{"formula": "rhombohedral RbAgSb2Te4", "sg": "R-3m", "xc": "r²SCAN+rVV10", "volume per atom [A^3/atom]": 32.2}